1. triclinic NiRhF4 (P-1, no. 2): r2SCAN+U gap slope with pressure 10.3 meV/GPa, calculated gap slope with log volume -1.04 eV, calculated least direct gap slope with log volume -1.04 eV, log moment slope with log volume 0.15, hydrostatic bulk modulus 101 GPa
2. beta-HfNBr: r2SCAN+rVV10 gap slope with pressure -42.2 meV/GPa, calculated gap slope with log volume 1.82 eV, calculated least direct gap slope with log volume -0.59 eV, hydrostatic bulk modulus 43.0 GPa